Simulation summary

As2CuMgO7 (space group P21/c, monoclinic), T/K = 300 by r²SCAN -> 3rd-order/2nd-order force ratio in percent for thermal displacements with classical statistics 16, Γ_4ph as a percentage of Γ_total for heat-carrying phonons 23, percent of lattice heat conduction due to interband phonon tunneling 29
L21 AlMnNi2 by r²SCAN -> ZPE-induced relative change in equilibrium volume 0.54 % of volume, average atomic volume at room temperature 12.11 Å3/atom, mass density at room temperature 6.83 g/cc, bulk modulus without zero-point or thermal effects 164 GPa, bulk modulus at 0 K 160 GPa, bulk modulus at room temperature 157 GPa
Co3MnS4 (space group P-43m, cubic) by r²SCAN -> electron effective mass for density of states calculations 1.2 m_0, CB effective density of states at room temperature 3.2e+19 cm^-3, energy separation to the next conduction band of the same spin 0.00 eV, energy of the opposite-spin conduction band minimum above the CBM 1.78 eV, effective hole mass 6.9 m_0, valence-band density-of-states effective mass 8.5 m_0
Br2Cs2F2Hg (space group I4/mmm, tetragonal) by r2SCAN+rVV10 -> distance to the convex hull 0.0 meV/atom, cohesion energy 2.98 eV/atom, calculated density 5.53 g/cc, formation energy per atom including spin-orbit coupling -1.967 eV/atom
MoMnFeZn (space group F-43m) by GGA-PBEsol -> mean atomic volume 12.1 Å3/atom
Mg4PtSi2 (space group R-3m, rhombohedral) by r²SCAN -> V_zz at the Si nucleus -2.21 ×10²¹ V/m², asymmetry parameter η of the Si EFG tensor 0.00
Ba2Sb (space group Fm-3m, cubic) by HSE -> frequency of the lowest Γ-point optical mode (negative values denote imaginary frequencies) 78.49 cm⁻¹
InNY2 (space group Cmcm, orthorhombic) by r²SCAN -> bulk modulus B 92 GPa
Sc2Cu2Zn15 (space group R-3m) by r²SCAN -> mean atomic volume 14.6 Å3/atom
Br8La2Sn (space group C2/m, monoclinic) by r2SCAN+rVV10 -> distance to the convex hull 45 meV/atom, cohesion energy 4.02 eV/atom, calculated density 4.82 g/cc, formation energy per atom including spin-orbit coupling -1.849 eV/atom
NiPd2Rb2S4 (space group Fmmm, orthorhombic) by r²SCAN -> calculated bandgap energy 1.19 eV
Co2Si2TaTi (space group Amm2, orthorhombic), -3.6% (010) biaxial strain by GGA-PBEsol -> frequency of the lowest Γ-point optical mode (negative values denote imaginary frequencies) 95.54 cm⁻¹
PbCdUO6 (space group P312), (10-11) surface by r²SCAN (remark: may be polar) -> surface energy per unit area 0.85 J/m2
C18H12N2NiO4 (space group C2/m, monoclinic) by r2SCAN+rVV10 -> ΔH_f -0.21 eV/atom
FeRu (space group P63/mmc, hexagonal), double counting: fixed, bands: r2scan, kelvin: 600 by r2SCAN+DMFT at 600 K with a fixed double counting -> percentage of magnetic-ion-derived states at the poorer edge of the DMFT gap E_g, reported as 0 if E_g is zero or set by a wide band 0.00 %
Al2Cu3La (space group Cmcm, orthorhombic) by r²SCAN -> aluminum 3p occupation number per atom 2.6, Al 3p-band center vs. E_F (occupied states) -3.10 eV